rhombohedral Fe3Ir in No. 166 by r2SCAN => formation enthalpy -0.1 eV atom⁻¹
rhombohedral AgSbSe2 in No. 166 by r2SCAN => nearest-neighbour Ag–Se distance 2.86 Å, nearest-neighbour Sb–Se distance 2.90 Å
orthorhombic Sc2Pt5Si3 in No. 36 by r2SCAN => density of states at the Fermi energy 0.38 per eV per atom
monoclinic Ca4LuO(BO3)3 in No. 8, at 300 K by r2SCAN => lattice thermal conductivity κL of an individual 100 nm crystallite along the b axis 1.3 W/(m·K), single-grain lattice thermal conductivity κl (c axis, 100 nm grain) 2.1 W/(m·K)